Formula	Space group	System	Functional	Remark	Photodiode 3 dB bandwidth [GHz]	J$_{sat}$ [A/cm²]
tetragonal Cd$_4$MgS$_4$Te	I-4	wavelength: 670, thickness: 2500, diameter: 30, bias: 5, gap: HSE06, bands: semilocal	a photodiode's simulation (drift-diffusion, with HSE06's gap and AMSET on r²SCAN's bands)	for evenly absorbed light, since the calculation absorbs none	1.04	154.0